Simulation summary

Within r²SCAN, MgPtZn4 in P6/mmm is found to have an E_hull of 71 meV atom⁻¹, a cohesive energy of 2.55 eV/atom, an electronic DOS g(E_F) of 0.23 per eV per atom, an unrenormalized Sommerfeld coefficient γ_0 of 3.18 mJ/(mol K²), a mass density of 9.09 g/cc and a SOC-corrected formation energy of -0.322 eV/atom.
Within r²SCAN, ordered Mg0.5Zn0.5Hf2 in P4/mmm, no. 123 is found to have an E_hull of 21 meV atom⁻¹, a cohesive energy of 4.85 eV/atom, an electronic DOS g(E_F) of 0.72 per eV per atom, an unrenormalized Sommerfeld coefficient γ_0 of 5.13 mJ/(mol K²), a mass density of 10.6 g/cc and a SOC-corrected formation energy of -0.082 eV/atom.